Simulation summary

Within r²SCAN, Y2ScPt6Pd3 in C2/m (+1.5% biaxial strain in the (010) plane) is found to have a longest distance from Y to its first shell of neighbours of 2.934 Å and a strain normal to the (010) plane of -1.142 %.